First-principles data

At the MS2 level, Mo1 Pt2 in No. 71 shows a density of states within about 0.2 eV of the Fermi level of 0.605 states/eV per atom and a mean Fermi velocity of 5.400 10⁵ m/s.

At the LDA level, N4 Nb1 Ta2 Ti1 in No. 119 (lattice parameters set to TiTa2NbC4 values) shows a density of states within about 0.2 eV of the Fermi level of 0.488 states/eV per atom.

At the revPBE level, NiAs-type IrSn in No. 194 shows a density of states within about 0.2 eV of the Fermi level of 0.377 states/eV per atom and a mean Fermi velocity of 8.168 10⁵ m/s.

According to PW91, hcp Y in No. 194 has a density of states within about 0.2 eV of the Fermi level of 1.990 states/eV per atom and a mean Fermi velocity of 2.541 10⁵ m/s.

At the PW91 level, Cu2 Pt1 W1 in No. 123 shows a density of states within about 0.2 eV of the Fermi level of 1.169 states/eV per atom and a mean Fermi velocity of 2.776 10⁵ m/s.

At the vdW-DF-C09 level, N1 Ti1 in No. 225 (lattice parameters set to TiC values) shows a density of states within about 0.2 eV of the Fermi level of 0.444 states/eV per atom and a mean Fermi velocity of 6.802 10⁵ m/s.

At the PBE level, C1 N2 V2 W1 in No. 156 shows a density of states within about 0.2 eV of the Fermi level of 0.249 states/eV per atom.

According to LDA, Al1 Cu1 O2 in No. 123 has a density of states within about 0.2 eV of the Fermi level of 0.248 states/eV per atom and a mean Fermi velocity of 1.806 10⁵ m/s.

According to optB88-vdW, Ir1 Ni3 (11-20) in No. 166 (5.2 Å thin film) has a density of states within about 0.2 eV of the Fermi level of 2.158 states/eV per atom, a spin polarisation near the Fermi level of -52.75 % and a largest spin moment on one atom of 0.730 μB.

According to rev-vdW-DF2, a 2D form of Ge1 S4 Sb2 (two monolayers stacked with a 180° twist, sulfur above germanium) has a density of states within about 0.2 eV of the Fermi level of 0.127 states/eV per atom and a binding energy of the two layers of 0.318 J/m².

According to BLYP, Ti2AlN MAX phase (ε_biax = -1% in the (0001) plane) has a density of states within about 0.2 eV of the Fermi level of 0.492 states/eV per atom, an energy relative to the unstrained cell of 2.525 meV/atom and a mean in-plane stress, positive in tension of -3.134 GPa.

According to PBE, Au1 Ni1 Sn2 in No. 164 has a density of states within about 0.2 eV of the Fermi level of 0.464 states/eV per atom and a mean Fermi velocity of 7.198 10⁵ m/s.

According to PBEsol, O3-NaTiO2 in R-3m has a density of states within about 0.2 eV of the Fermi level of 0.473 states/eV per atom, a mean Fermi velocity of 3.281 10⁵ m/s, a Drude plasma energy (mean over directions) of 3.876 eV, a Drude plasma energy (in the basal plane) of 4.702 eV, a Drude plasma energy (along c) of 0.923 eV and a resistivity times mean free path, ρλ (mean over directions) of 12.16 10⁻¹⁶ Ω m².

According to PBE, beta1-Ni3Si (-1.6% [110] uniaxial strain) (remark: doubtful) has a density of states within about 0.2 eV of the Fermi level of 0.468 states/eV per atom.

At the PBEsol+SOC level, AlB2-type HfB2 in No. 191 (+4.5% shear, axes [1-100] and [11-20]) shows a density of states within about 0.2 eV of the Fermi level of 0.097 states/eV per atom.

According to PW91, the (11-20) surface of Y2In in P63/mmc (10.6 Å film) has a density of states within about 0.2 eV of the Fermi level of 1.155 states/eV per atom.

At the PBE level, cubic LaH2 shows a density of states within about 0.2 eV of the Fermi level of 0.295 states/eV per atom and a mean Fermi velocity of 5.448 10⁵ m/s.

Measurements on Tl (P63/mmc) find a shear modulus of 2.71 GPa, a Young's modulus of 7.9 GPa (hcp, 298 K), a C11 of 41.9 GPa (α-Tl, hcp) and a C12 of 35.4 GPa (hexagonal, single crystal, 298 K, adiabatic). According to PBEsol, hcp Tl has a density of states within about 0.2 eV of the Fermi level of 0.407 states/eV per atom, a mean Fermi velocity of 11.69 10⁵ m/s, a shear modulus (Hill average) of 6.28 GPa, a Young's modulus (Hill average) of 17.82 GPa, an elastic constant C11 of 40.47 GPa and an elastic constant C12 of 34.99 GPa.

At the LDA level, RuO2 in P42/mnm shows a density of states within about 0.2 eV of the Fermi level of 0.566 states/eV per atom.

Experiment gives Ag (Fm-3m) a plasma energy of 9.01 eV. At the LDA level, Ag in Fm-3m shows a density of states within about 0.2 eV of the Fermi level of 0.263 states/eV per atom, a mean Fermi velocity of 14.19 10⁵ m/s, a Drude plasma energy (mean over directions) of 9.213 eV and a resistivity times mean free path, ρλ (mean over directions) of 8.329 10⁻¹⁶ Ω m².

According to LDA (VWN), β1-Cu3Al has a density of states within about 0.2 eV of the Fermi level of 0.268 states/eV per atom and a mean Fermi velocity of 11.77 10⁵ m/s.

According to r2SCAN, hexagonal close-packed La (remark: doubtful) has a density of states within about 0.2 eV of the Fermi level of 1.779 states/eV per atom and a mean Fermi velocity of 3.060 10⁵ m/s.

At the PBEsol+D3(BJ) level, the (010) surface of Si2CGe in Cm (5.1 Å film) shows a density of states within about 0.2 eV of the Fermi level of 0.387 states/eV per atom.

According to LDA, a 2D form of Te2 Ti1 (bilayer, 0° twist, Te atop Ti) has a density of states within about 0.2 eV of the Fermi level of 0.492 states/eV per atom and a binding energy of the two layers of 0.236 J/m².